DFT results

Task: estimate the r²SCAN result for rock-salt lithium chloride.
Answer: theoretical density 2.11 g/cm3, decomposition energy (negative if stable) -2017 meV per atom and cohesive energy of the solid 3.51 eV/atom
Measurements on it find a density of 2.068 g/cm³ (rock salt, 295 K, X-ray density) and a cohesive energy of 165.2 kcal/mol.

Q: What does PET-MAD-S 1.6 (machine-learned potential) give for AgInSn (space group R3m)?
A: The average volume per atom is 23.1 Å^3/atom.